Crystal, Space group, Theory, Convex hull distance ΔE_hull [meV atom⁻¹], E_coh per atom [eV atom⁻¹], Density of states at the Fermi level [per eV per atom], Unenhanced Sommerfeld coefficient γ [mJ/(mol K²)], D_calc [g/cm3], SOC-corrected formation energy [eV atom⁻¹]
HfSc5, "C2/m, monoclinic", r2SCAN, 103, 4.31, 1.28, 18.12, 4.55, 0.100